- Zr4Al3(11-20) (#191): DFT-r2SCAN specific surface energy 1.9 J m⁻²
- Ba3N(11-21) (#193): r2SCAN+rVV10 specific surface energy 0.4 J m⁻²
- Hf2TiRh3(1 1 0) (#123), 8.7 Å film: r2SCAN+SOC (remark: doubtful: it includes the strain energy of another functional's geometry) specific surface energy 1.7 J m⁻²
- PbCrO4 (lead chromate) (#14), (1 0 0) face, no spin: r2SCAN+rVV10 specific surface energy 0.4 J m⁻²
- SeF6 (selenium hexafluoride) (#148), (11-23) face: r2SCAN+rVV10 specific surface energy 0.1 J m⁻²
- KTlBr4(0 2 1) (#19): r2SCAN+rVV10 specific surface energy 0.2 J m⁻²
- ScNi3Cu2(01-12) (#160), no spin: DFT-r2SCAN specific surface energy 2.1 J m⁻²
- NbPdSi(1 0 1) (#62): DFT (LDA) specific surface energy 2.7 J m⁻²
- LiAl5(11-20) (#191): r2SCAN+rVV10 (remark: perhaps lowered by a distortion) specific surface energy 0.8 J m⁻²
- B2 CoGa(1 1 0) (#221): DFT-r2SCAN specific surface energy 1.6 J m⁻²
- NdCuTe2(1 1 0) (#14): DFT-r2SCAN specific surface energy 0.4 J m⁻²
- SiB3N4(0001) (#166): DFT-r2SCAN specific surface energy 0.1 J m⁻²
- Ti3Co2Al3(10-10) (#189), 17.4 Å film: DFT-HSE06 (remark: doubtful: it includes the strain energy of another functional's geometry) specific surface energy 2.6 J m⁻²
- BaNi5Ga3(0 0 1) (#123), no spin: DFT-r2SCAN specific surface energy 0.9 J m⁻²
- BeAl2SiN4 (Pmn21), (230) surface: DFT-r2SCAN specific surface energy 2.3 J m⁻²
- CaLaCo2H6(3 3 1) (#225): DFT-r2SCAN specific surface energy 0.7 J m⁻²
- Ba2IrPtIn4 (Amm2), (010) surface, ending in Ba2IrPtIn4 over Ba2IrPtIn4: DFT-r2SCAN specific surface energy 0.9 J m⁻²
- LiIn7Ge7O24(SO4) (#1), (0 1 -2) face: DFT-r2SCAN specific surface energy 0.9 J m⁻²
- FeCoSi2(2-1-13) (#146): DFT-r2SCAN specific surface energy 2.4 J m⁻²
- Tl7Pb15Bi5O(10-14) (#160): r2SCAN+rVV10 specific surface energy 0.5 J m⁻²
- Ra2ZrS4(0 0 1) (#62): DFT-r2SCAN specific surface energy 0.3 J m⁻²
- LiZn(SO4)F (lithium zinc fluorosulfate) (#62), (1 0 1) face, terminated by a half-occupied layer of Li over F: DFT-r2SCAN specific surface energy 0.7 J m⁻²
- Zr4CN(1 0 0) (#109): DFT-r2SCAN specific surface energy 2.1 J m⁻²
- Mn14CoGe(3 1 0) (#221): DFT-r2SCAN specific surface energy 1.6 J m⁻²